Simulation summary

Within r²SCAN, orthorhombic ordered Ta₃W₀.₅Mo₀.₅ (Fmmm) is found to have a N(E) within ~0.4 eV of E_F of 1.053 states/eV per atom.
tetragonal ZrSrBaS₄ (I4mm) was studied in r2SCAN+rVV10 shifted to the HSE06 gap, where its calculated offset of the absorption onset above the band gap equals 0.48 eV, its threshold energy for direct absorption of 10 per micrometer equals 2.67 eV, its direct absorption coefficient at 589 nm equals 0.84 per μm and its limiting efficiency of a 0.5-micrometre-thick solar cell based on the direct absorption spectrum equals 16.6 %.
Within r2SCAN+U, CoMnGaO4 (P4122) is found to have a Co atomic magnetic moment μ(Co) of -2.50 μB and a Mn atomic magnetic moment μ(Mn) of 3.37 μB.
Within vdW-DF2, YB6 (Pm-3m) is found to have a cell volume per atom of 10 Å3/atom.
Within r2SCAN with HSE06 band edges, Al_Ge in chalcopyrite magnesium germanium arsenide (in the growth limit that most favours this defect) is found to have a defect formation energy E^f for a mid-gap Fermi level of 0.28 eV.
tetragonal HfFeSbO₆ (P4₂nm) was studied in r2SCAN+U, where its Curie-Weiss temperature θ_CW equals -40 K.
NaEuGeO4 (Pnma) was studied in r²SCAN, where its electric field gradient V_zz at Na equals 1.05 ×10²¹ V/m², its electric field gradient asymmetry η at the sodium nucleus equals 0.18, its Na NQCC (absolute value) equals 2.63 MHz, its max. NQR freq. (Na) equals 1.32 MHz, its electric field gradient V_zz at Ge equals -5.10 ×10²¹ V/m² and its electric field gradient asymmetry η at the germanium nucleus equals 0.97.
MgHgSe2 (Cm) (at 300 K) was studied in r2SCAN+rVV10, where its median mean free path (MFP) of heat-conducting phonons equals 6.7 nm, its v_median of heat-carrying phonons equals 1.6 km s⁻¹ and its median relaxation time τ of the heat carriers equals 3.9 ps.
The S_N-Fᵢ complex in alpha-gallium nitride was studied in r²SCAN (remark: the host may rearrange around S_N–F_i(+2)), where its (2+/0) charge transition level above the VBM equals -0.15 eV.
rhombohedral SnGaTe (R3̄m) was studied in r2SCAN+rVV10, where its energy per unit area required to peel a layer from the bulk equals 15.1 meV/Å², its E_exfol/atom equals 40 meV atom⁻¹, its exfoliation energy from a more stable stacking equals 15.8 meV/Å², its work function of the layer equals 4.40 eV and its layer thickness between outermost atomic planes equals 8.65 Å.
Within r2SCAN with HSE06 band edges, Biᵢ in cubic Al₅Bi₃O₁₂ (Ia3̄d) (in the growth limit that most favours this defect) is found to have an energy of formation for net charge -2 with the electron chemical potential at the VBM of 15.27 eV and an energy of formation for net charge -3 with the electron chemical potential at the VBM of 18.20 eV.
Within r²SCAN, Ca2ZrRh4As3 (P-4m2) is found to have a per-atom electron population of the occupied Zr(4d) states of 3.0, a mean energy of the filled zirconium 4d states measured from the Fermi level of -2.92 eV, a per-atom electron population of the occupied Rh(4d) states of 8.4, a mean energy of the filled rhodium 4d states measured from the Fermi level of -2.86 eV, a per-atom electron population of the occupied As(4s) states of 1.6 and a mean energy of the filled arsenic 4s states measured from the Fermi level of -12.10 eV.
orthorhombic In₂AgLa (Cmcm) was studied in r²SCAN, where its density of states at the Fermi energy equals 0.56 per eV per atom.
Within r2SCAN+rVV10, monoclinic germanium monosulfide (GeS) (P2₁/m) (T/K = 600) is found to have a median group speed of heat-carrying modes in the direction of best heat conduction of 2.0 km s⁻¹ and a median lifetime of the phonons responsible for heat conduction along the easiest heat-flow direction of 2.9 ps.
Within GGA-PBEsol, hexagonal InAu₅ (P6̄m2) is found to have an electron-phonon resistivity at 300 K of 7 μΩ-cm.
Holes in tetragonal thallium tetrafluoroaluminate (TlAlF₄) (I4/mcm) was studied in r2SCAN + SOC, where its thermopower S with 1e+18 carriers/cm³ at 900 K equals 788 uV/K, its thermopower S with 1e+19 carriers/cm³ at 900 K equals 589 uV/K, its thermopower S with 1e+20 carriers/cm³ at 900 K equals 391 uV/K and its thermopower S with 1e+21 carriers/cm³ at 900 K equals 195 uV/K.